Simulation summary

Calculations on Ga$_{4}$NAs$_{3}$ (P-43m, no. 215) with PBEsol yield a lowest ω$_{opt}$(Γ) (< 0 if imaginary) of 84.34 cm⁻¹, a mean linear expansion coefficient α at 300 K of 6.482 ppm/°C, a Grüneisen γ(300 K) of 0.845, a Cp (300 K) of 181.52 J/(mol K) and a S(298.15 K) of 244.00 J/(mol K).
With PET-OMAD-S (machine-learned potential), we obtain for Al$_{2}$PSb (R3m, no. 160) a lowest ω$_{opt}$(Γ) (< 0 if imaginary) of 70.81 cm⁻¹, a mean linear expansion coefficient α at 300 K of 4.839 ppm/°C, a Grüneisen γ(300 K) of 0.616, a Cp (300 K) of 87.96 J/(mol K) and a S(298.15 K) of 110.16 J/(mol K).